Task: estimate the r2SCAN+rVV10 result for orthorhombic Au$_3$NbTe$_2$Se$_2$ (space group Cmm2, no. 35).
Answer: m*$_h$,a 0.26 m₀, hole mass parallel to the c-axis 0.44 m₀ and m$_h$* along b 0.66 m₀

Q: What does r2SCAN+rVV10 give for Rb4NaTl3I8 (space group R-3m)?
A: The ΔE$_{hull}$ is 22 meV per atom, the E$_{coh}$ is 2.73 eV atom⁻¹, the density is 4.67 g cm⁻³ and the E$_{form}$ (SOC) is -1.247 eV atom⁻¹.